DFT results

BeLiN (space group #14); derived from r²SCAN and from AFQMC on cohesion (with the RPA's size correction); cohesive energy density (CED) by auxiliary-field QMC: 0.5149 eV/Å³